{"formula": "Sc6Ru5Ag", "sg": "Immm", "xc": "vdW-DF2", "remark": "doubtful: it includes the strain energy of another functional's geometry", "heat of formation [eV/atom]": -0.61}